DFT results

According to r²SCAN, CaTa2O6 (space group P-31m) has a unit cell volume (Z = 1) of 119.6 Å³.